DFT results

According to r²SCAN, Th3FeSb5 in P6_3/mcm has a crystal density of 9.36 g/cm³, a cohesive energy of the solid of 4.65 eV atom⁻¹ and a density of states at the Fermi level of 0.46 per eV per atom.
At the r²SCAN level, NbH in I-4m2 shows a crystal density of 7.49 g/cm³, a formation energy with respect to competing phases of 21 meV per atom, a cohesive energy of the solid of 4.64 eV atom⁻¹ and a density of states at the Fermi level of 0.23 per eV per atom. As measured, NbH (phase not stated) has a density of 7.6 g/cm³.
At the r²SCAN level, K3YF6 in P21/c shows a crystal density of 2.87 g/cm³, a formation energy with respect to competing phases of 22 meV per atom and a cohesive energy of the solid of 4.77 eV atom⁻¹.
At the r²SCAN level, Ca2Ni2GaSi3 in Amm2 shows a crystal density of 4.23 g/cm³, a formation energy with respect to competing phases of 33 meV per atom, a cohesive energy of the solid of 4.38 eV atom⁻¹ and a density of states at the Fermi level of 0.44 per eV per atom.